We ran r2SCAN+U on a (1 0 -1)-oriented surface of NiIn2GeO6 (P21/c, #14) and found that its γ_surf is 1.43 J m-2.